We ran r2SCAN on RbNbWO6 (Imma) and found that its cell volume V (36 atoms) is 557.1 Å³.

When ZrPtSi (F-43m) is calculated with PBE, the cell volume is 229.9 Å³ and the number of atoms in the cell is 12.

We ran vdW-DF3-opt1 on Pb2GeBr6 (P-31m) and found that its cell volume is 294.2 Å³ and its number of formula units Z is 1.

When Ti6Ge5 (Ibam) is calculated with r2SCAN, the unit cell volume (Z = 4) is 698.3 Å³.

We ran r2SCAN on Rb2Cu2SnTe4 (Fmm2) and found that its cell volume (Z = 4) is 1141 Å³.

We ran r2SCAN on Ag2CdIn2 (C2/m) and found that its unit cell volume is 219.5 Å³ and its number of atoms in the cell is 10.

We ran HSEsol on Na2HgSnS4 (I-4) and found that its unit cell volume (16 atoms) is 421.3 Å³ and its volume per atom is 26.33 Å³.

We ran PBEsol on YZr2Ni9 (R-3m) and found that its cell volume V (hexagonal axes) is 474.1 Å³ and its number of formula units Z is 3.

We ran r²SCAN+D4 on 2H-tungsten sulfoselenide (P63mc) and found that its unit-cell volume (Z = 2) is 116.6 Å³.

When HfTeH2 (R3m) is calculated with SevenNet-l3i5 (machine-learned potential), the conventional cell volume (hexagonal axes) is 176.3 Å³ and the number of formula units Z is 3.

When magnesite (MgCO3) (R-3c) is calculated with PBE, the volume of the unit cell (hexagonal axes) is 288.4 Å³ and the number of atoms in the cell is 30.

When Y4AsSe3 (I4/mmm) is calculated with r²SCAN+rVV10, the unit cell volume (16 atoms) is 381.6 Å³.

When Y2Pt4Ga3Ge (P-4m2) is calculated with r2SCAN, the volume of the conventional unit cell is 182.4 Å³ and the number of formula units Z is 1.

We ran HSE06 on strontium tellurate (P2/c) and found that its unit cell volume (Z = 2) is 175.3 Å³.

When TiTaN3 (Ibca) is calculated with r2SCAN, the conventional cell volume (80 atoms) is 885.6 Å³.

We ran GFN1-xTB (tight binding) on SiC (P-6m2) and found that its volume of the conventional unit cell (2 atoms) is 19.55 Å³.

We ran r2SCAN on HfTi2TaNbC5 (Imm2) and found that its volume of the unit cell is 221.0 Å³ and its number of atoms in the cell is 20.

When RbBaPuO4 (I4mm) is calculated with r2SCAN, the unit cell volume (Z = 2) is 259.4 Å³.

When NaLi3Be2S4 (Cm) is calculated with r2SCAN, the unit cell volume is 315.1 Å³ and the number of atoms in the cell is 20.

When HgMnCl4 (R-3m) is calculated with r²SCAN+U+rVV10, the unit cell volume (hexagonal axes) is 434.9 Å³ and the number of formula units Z is 3.

When CsCl-type LuIr is calculated with PBEsol, the volume of the conventional unit cell is 36.45 Å³ and the number of atoms in the cell is 2.

When Zr5Te3I (Cm) is calculated with r2SCAN, the cell volume is 455.8 Å³, the number of formula units Z is 2 and the volume per atom is 25.32 Å³.

We ran PBE on GeSiC (C2/m) and found that its cell volume is 176.0 Å³ and its number of atoms in the cell is 12.

When K2Hg5 (P4/mbm) is calculated with r2SCAN, the unit cell volume (Z = 2) is 490.1 Å³.